crystal  symmetry  method  net spin moment [μB per atom]
IrNiO<sub>6</sub>Pd  P-31c  r2SCAN+U  0.11
RuO2  Pa-3  rVV10  0.00
CoIr<sub>4</sub>  I4/m  HSE12s  0.52
CaRu2O6  P-31m  DFT-r2SCAN  0.00
PtY<sub>3</sub>  Pnma  DFT-r2SCAN  0.14
CoGa<sub>2</sub>MgRh<sub>4</sub>  P4/mmm  LDA (VWN)  0.38
PbS<sub>2</sub> (lead(IV) sulfide)  P-3m1  HSE06+D3  0.00
Zn(NO<sub>3</sub>)<sub>2</sub> (zinc nitrate)  R-3  r2SCAN+rVV10  0.00
MnSbSe<sub>4</sub>  C2/m  r2SCAN+rVV10  0.00
AgCrPd<sub>2</sub>  P4/mmm  DFT-r2SCAN  0.00
Cl<sub>6</sub>IrNiRb  P312  r2SCAN+U+rVV10  0.22
ClFeO<sub>4</sub>W  P4/nmm  r2SCAN+U+rVV10  0.00